PBEsol+DMFT run on VSn2S4Se2 in C2/m, #12, 2D sheet, layer number N = 1 finished: Sommerfeld constant = 41.166 mJ/(mol K²)
PBEsol+DMFT run on TaMo2 in Fd-3m finished: Sommerfeld constant = 9.021 mJ/(mol K²)
r2SCAN run on CuAg7 in R-3m, #166 finished: energy above the ground-state hull = 43 meV per atom, cohesive energy Ec = 2.95 eV atom⁻¹, density of states at the Fermi energy = 0.26 per eV per atom, unrenormalized Sommerfeld coefficient γ0 = 4.88 mJ/(mol K²), density = 10.24 g/cm3
r2SCAN+rVV10, harmonic run on ScHf3Zr2CuTe2 in P3_121, #152 finished: highest phonon frequency calculated with r2SCAN = 255 cm^-1, r2SCAN vibrational entropy at 298 K = 322.2 J/(mol K), r2SCAN imaginary soft-mode frequency (most negative value, 0 if none) = 0 cm^-1, r2SCAN rms vibrational amplitude of Te per Cartesian direction at 0 K = 0.0325 Å, mean vibration frequency of tellurium atoms with the r²SCAN meta-GGA = 141 cm^-1, average force constant of the Te atoms from the r2SCAN meta-GGA = 164 N/m
PBEsol+DMFT run on HfTi3N4 in Pmmm finished: Sommerfeld constant = 8.456 mJ/(mol K²)
r2SCAN run on SrCuGa2Si in Imm2, #44 finished: energy above the ground-state hull = 41 meV per atom, cohesive energy Ec = 3.60 eV atom⁻¹, density of states at the Fermi energy = 0.22 per eV per atom, unrenormalized Sommerfeld coefficient γ0 = 2.60 mJ/(mol K²), density = 5.61 g/cm3
PBEsol run on Pd4Al3In5 in P-43m, #215 finished: average linear thermal expansion coefficient at 300 K = 12.25 ×10⁻⁶ K⁻¹, mean Gruneisen parameter ⟨γ⟩ (300 K) = 1.838, heat capacity at constant pressure (300 K) = 295.3 J/(mol K), entropy at 298.15 K = 454.9 J/(mol K)
PBEsol+DMFT run on Zr3NiO in Cmcm, #63 finished: Sommerfeld constant = 8.725 mJ/(mol K²)